First-principles data

## Y8Ge3Se4S (space group R-3m, no. 166)
DFT-r2SCAN results
distance to the convex hull: 4 meV per atom
E_coh: 5.40 eV atom⁻¹
DOS at E_F: 0.22 per eV per atom
bare electronic specific heat coefficient γ: 8.5 mJ/(mol K²)
mass per unit volume: 5.42 g/cc

## CsTmCoS3 (space group Cmcm, no. 63)
r2SCAN+rVV10 results
phonon contribution to the entropy (T = 50 K): 31.2 J/(mol K)
phonon contribution to the entropy (T = 100 K): 78.6 J/(mol K)
phonon contribution to the entropy (T = 200 K): 154.8 J/(mol K)
phonon contribution to the entropy (T = 298 K): 208.2 J/(mol K)
phonon contribution to the entropy (T = 600 K): 308.4 J/(mol K)
phonon contribution to the entropy (T = 1000 K): 384.0 J/(mol K)

## ScMnNiGe2 (space group I-4m2)
DFT-r2SCAN results
distance to the convex hull: 53 meV per atom
E_coh: 4.46 eV atom⁻¹
DOS at E_F: 0.38 per eV per atom
bare electronic specific heat coefficient γ: 4.45 mJ/(mol K²)
mass per unit volume: 6.40 g/cc

## FeGaAl (space group Pmmm, no. 47)
PBEsol+DMFT results
Sommerfeld coefficient γ: 6.546 mJ/(mol K²)

## ZrZnSb2 (space group P4/mmm, no. 123)
DFT-r2SCAN results
distance to the convex hull: 150 meV per atom
E_coh: 3.40 eV atom⁻¹
DOS at E_F: 0.33 per eV per atom
bare electronic specific heat coefficient γ: 3.08 mJ/(mol K²)
mass per unit volume: 7.59 g/cc
formation enthalpy with spin-orbit coupling: -0.333 eV atom⁻¹

## ZrRuPt2 (space group P4/mmm, no. 123)
DFT-r2SCAN results
distance to the convex hull: 27 meV per atom
E_coh: 6.68 eV atom⁻¹
DOS at E_F: 0.62 per eV per atom
bare electronic specific heat coefficient γ: 5.84 mJ/(mol K²)
mass per unit volume: 15.31 g/cc
formation enthalpy with spin-orbit coupling: -0.828 eV atom⁻¹

## SrCu2Ag (space group R3m)
DFT-r2SCAN results
distance to the convex hull: 92 meV per atom
E_coh: 3.17 eV atom⁻¹
DOS at E_F: 0.36 per eV per atom
bare electronic specific heat coefficient γ: 3.36 mJ/(mol K²)
mass per unit volume: 6.21 g/cc

## NiZn2In (space group Cmcm)
DFT-r2SCAN results
distance to the convex hull: 92 meV per atom
E_coh: 2.60 eV atom⁻¹
DOS at E_F: 0.29 per eV per atom
bare electronic specific heat coefficient γ: 2.76 mJ/(mol K²)
mass per unit volume: 8.05 g/cc

## Ca5Ag4Ge (space group P4/mmm, no. 123)
DFT-r2SCAN results
distance to the convex hull: 73 meV per atom
E_coh: 2.93 eV atom⁻¹
DOS at E_F: 0.62 per eV per atom
bare electronic specific heat coefficient γ: 14.6 mJ/(mol K²)
mass per unit volume: 4.73 g/cc

## V2MoMnB4 (space group Pmm2, no. 25)
DFT-r2SCAN results
distance to the convex hull: 22 meV per atom
E_coh: 6.06 eV atom⁻¹
DOS at E_F: 0.33 per eV per atom
bare electronic specific heat coefficient γ: 6.16 mJ/(mol K²)
mass per unit volume: 6.64 g/cc

## Ca2Pd6As (space group C2/m, no. 12)
DFT-r2SCAN results
distance to the convex hull: 60 meV per atom
E_coh: 4.17 eV atom⁻¹
DOS at E_F: 0.43 per eV per atom
bare electronic specific heat coefficient γ: 9.09 mJ/(mol K²)
mass per unit volume: 8.13 g/cc

## lithium orthotitanate (Li4TiO4) (space group Cmcm, no. 63)
DFT-r2SCAN results
C_V at 50 K: 9.0 J/(mol K)
C_V at 100 K: 43.2 J/(mol K)
C_V at 200 K: 116.1 J/(mol K)
C_V at 298 K: 158.4 J/(mol K)
C_V at 600 K: 203.4 J/(mol K)
C_V at 1000 K: 216.9 J/(mol K)